First-principles data

[r²SCAN] Ca2PdIn6 (P-3m1): (ρλ)_max (worst transport axis) = 15.7 ×10⁻¹⁶ Ω m²